Q: What does r²SCAN give for WTaCa2N5 (Cmc21)?
A: The conduction-band effective mass is 1.40 m0.

Task: estimate the r2SCAN+rVV10 result for KZnInP2 (C2/m).
Answer: conduction-band effective mass 0.41 m0

Task: estimate the r2SCAN+rVV10 result for C10H22MgO2 (C2/c).
Answer: conduction-band effective mass 2.70 m0

Task: estimate the r2SCAN+rVV10 result for MnBiBa2S5 (Cmc21).
Answer: conduction-band effective mass 1.60 m0

Q: What does r2SCAN+rVV10 give for Ba4GeP4 (P42/nmc)?
A: The conduction-band effective mass is 0.61 m0.

Task: estimate the r²SCAN result for Pb2Rb2TeO6 (C2/m).
Answer: conduction-band effective mass 0.70 m0

Q: What does LDA give for half-Heusler PtHfGe (F-43m)?
A: The conduction-band effective mass is 0.26 m0.

Task: estimate the r²SCAN result for yttrium fluoride (Cmcm).
Answer: conduction-band effective mass 1.60 m0

Task: estimate the r2SCAN+D3(BJ) result for GaIn2Bi2SbSe9 (Cm).
Answer: conduction-band effective mass 0.19 m0

Task: estimate the r²SCAN result for Pu2HgCuO8 (Pm).
Answer: conduction-band effective mass 15.00 m0

Q: What does r2SCAN+U give for CrCo3O8 (Cc)?
A: The conduction-band effective mass is 3.60 m0.

Task: estimate the r2SCAN+rVV10 result for C7H6N2 (P21).
Answer: conduction-band effective mass 3.80 m0

Task: estimate the r²SCAN result for cesium magnesium phosphate (Pnma).
Answer: conduction-band effective mass 0.47 m0

Task: estimate the r²SCAN result for CuGa2AsSe2 (I-4m2).
Answer: conduction-band effective mass 0.06 m0

Q: What does r²SCAN give for Ti3Pt4Bi4 (I-42m)?
A: The conduction-band effective mass is 0.48 m0.

Q: What does r²SCAN give for Cu3SrO4 (Pm-3n)?
A: The conduction-band effective mass is 1.80 m0.

Q: What does LDA give for HfCd2O4 (C2/m)?
A: The conduction-band effective mass is 0.28 m0.

Q: What does r²SCAN give for orthorhombic Ca3AsN?
A: The conduction-band effective mass is 0.45 m0.

Q: What does r2SCAN+D3(BJ) give for Ti4SnS10 (C2/m) (on the lattice of Hf4SnS10)?
A: The conduction-band effective mass is 0.89 m0.

Q: What does r2SCAN, without spin-orbit coupling, over all directions give for MoYN2 (P-1)?
A: The conduction-band effective mass is 0.99 m0.

Q: What does r2SCAN+U+rVV10 give for FeRu2(CO)6Cl6·8H2O (P-1)?
A: The conduction-band effective mass is 17.00 m0.

Task: estimate the r2SCAN+U result for NiV3P4O16 (Pm).
Answer: conduction-band effective mass 5.50 m0

Q: What does r²SCAN give for Al3GaAs3Sb (R3m)?
A: The conduction-band effective mass is 0.15 m0.

Q: What does r2SCAN+rVV10 give for AuKRb2O2 (Pnnm)?
A: The conduction-band effective mass is 1.10 m0.